Task: estimate the PBEsol+DMFT result for PdCo2Si2 in No. 156.
Answer: largest local d moment surviving at long times in the paramagnet 1.850 μ_B and largest instantaneous d-electron local moment 1.964 μ_B

Q: What does PBEsol+DMFT give for Au4Mo in No. 139?
A: The largest local d moment surviving at long times in the paramagnet is 0.208 μ_B, the largest instantaneous d-electron local moment is 1.825 μ_B and the m*/m_band is 1.119.

Task: estimate the PBEsol+DMFT result for MnRhO4 in P21.
Answer: largest local d moment surviving at long times in the paramagnet 2.987 μ_B and largest instantaneous d-electron local moment 3.195 μ_B

Q: What does PBEsol+DMFT give for delafossite CoPdO2 in No. 166?
A: The largest local d moment surviving at long times in the paramagnet is 0.093 μ_B and the largest instantaneous d-electron local moment is 1.031 μ_B.

Q: What does PBEsol+DMFT give for W2NbO6 in No. 136?
A: The largest local d moment surviving at long times in the paramagnet is 0.116 μ_B, the largest instantaneous d-electron local moment is 1.465 μ_B and the m*/m_band is 1.032.

Task: estimate the PBEsol+DMFT result for Ni6Au2Sn4BiSb in P1.
Answer: largest local d moment surviving at long times in the paramagnet 0.060 μ_B, largest instantaneous d-electron local moment 0.968 μ_B and m*/m_band 1.220

Q: What does PBEsol+DMFT give for the (11-20) surface of NiPt3 in No. 166 (film thickness 5.4 Å)?
A: The largest local d moment surviving at long times in the paramagnet is 0.836 μ_B and the largest instantaneous d-electron local moment is 1.072 μ_B.

Task: estimate the PBEsol+DMFT result for Fe2MnGd2 in No. 71.
Answer: largest local d moment surviving at long times in the paramagnet 0.784 μ_B, largest instantaneous d-electron local moment 2.221 μ_B and m*/m_band 1.800

Task: estimate the PBEsol+DMFT result for ReVP2 in No. 164.
Answer: largest local d moment surviving at long times in the paramagnet 0.195 μ_B, largest instantaneous d-electron local moment 1.823 μ_B and m*/m_band 1.156

Task: estimate the PBEsol+DMFT result for MgNi2B2 in I4/mmm.
Answer: largest local d moment surviving at long times in the paramagnet 0.052 μ_B, largest instantaneous d-electron local moment 1.025 μ_B and m*/m_band 1.163

Task: estimate the PBEsol+DMFT result for Co7Rh in No. 187.
Answer: largest local d moment surviving at long times in the paramagnet 0.779 μ_B and largest instantaneous d-electron local moment 1.620 μ_B

Q: What does PBEsol+DMFT give for HgMnS2 in No. 156?
A: The largest local d moment surviving at long times in the paramagnet is 4.574 μ_B and the largest instantaneous d-electron local moment is 4.613 μ_B.

Q: What does PBEsol+DMFT give for Fe substituting for Zr in La2Zr2O7 in Fd-3m (1 in 8)?
A: The largest local d moment surviving at long times in the paramagnet is 3.901 μ_B and the largest instantaneous d-electron local moment is 4.013 μ_B.

Q: What does PBEsol+DMFT give for a Ni dopant on a Cu site in chalcopyrite InCuTe2 (sublattice concentration 1/10)?
A: The largest local d moment surviving at long times in the paramagnet is 0.899 μ_B and the largest instantaneous d-electron local moment is 1.042 μ_B.

Q: What does PBEsol+DMFT give for SnCuCo2 in No. 38?
A: The largest local d moment surviving at long times in the paramagnet is 0.569 μ_B, the largest instantaneous d-electron local moment is 1.495 μ_B and the m*/m_band is 1.908.

Task: estimate the PBEsol+DMFT result for C10H2CuF12O4 in No. 2 (pressure: 2 GPa).
Answer: largest local d moment surviving at long times in the paramagnet 0.830 μ_B and largest instantaneous d-electron local moment 0.932 μ_B